- intermetallic Ni2InSn3 [Pn-3m]: r2SCAN+rVV10 volume of the unit cell (12 atoms) 234.5 Å³
- IMgSbTe2 [C2/m]: r2SCAN meta-GGA volume of the unit cell (20 atoms) 671.2 Å³
- Y3Sc2AlN6 (yttrium scandium aluminum nitride) [C2/m]: r2SCAN meta-GGA conventional cell volume 303.0 Å³, number of atoms in the cell 24, volume per atom 12.63 Å³
- AgBaRbSe4V [I-4]: r2SCAN meta-GGA cell volume 481.0 Å³, number of atoms in the cell 16, volume per atom 30.06 Å³
- Po4UYb [Imm2]: r2SCAN+rVV10 conventional cell volume 399.6 Å³, number of formula units Z 2, volume per atom 33.30 Å³
- Re2Os4Ir [P63/mmc]: r2SCAN meta-GGA unit-cell volume (Z = 2) 198.8 Å³, volume per atom 14.20 Å³
- BaLaSiO3N [Pnma]: r2SCAN meta-GGA volume of the unit cell (28 atoms) 406.6 Å³
- In7GaSe8 (indium gallium selenide) [R3m]: vdW-DF volume of the unit cell (hexagonal axes, 48 atoms) 1588 Å³
- CoNiB2 [Amm2]: r2SCAN meta-GGA cell volume (8 atoms) 62.05 Å³
- BaAl2Se4 (barium aluminum selenide) [Cccm]: r2SCAN meta-GGA conventional cell volume (28 atoms) 819.6 Å³
- HgGeS [Pmmn]: r2SCAN+rVV10 cell volume V (6 atoms) 142.6 Å³
- strontium orthovanadate [R-3m]: vdW-DF unit cell volume (hexagonal axes, Z = 3) 587.5 Å³
- In4GaP5 (indium gallium phosphide) [R3m]: SevenNet-0+D3(BJ) (machine-learned potential) cell volume (hexagonal axes) 732.4 Å³, number of formula units Z 3, volume per atom 24.41 Å³
- spinel MgS4Y2: r2SCAN meta-GGA volume of the unit cell 1383 Å³, number of atoms in the cell 56
- Ca2Ni3Mn2O12 (calcium nickel manganese oxide) [P-1]: r2SCAN+U unit cell volume 217.9 Å³, number of atoms in the cell 19, volume per atom 11.47 Å³
- aluminum diboride [P6/mmm]: DFT-LDA cell volume (3 atoms) 25.04 Å³